[BEEF-vdW] Pd2Co3 (P4/mmm) (remark: another spin order may be lower): total magnetic moment = 6.19 μB per formula unit
[GGA-PBE] Ni6SrBa2P6 (Immm): total magnetic moment = 0.00 μB per formula unit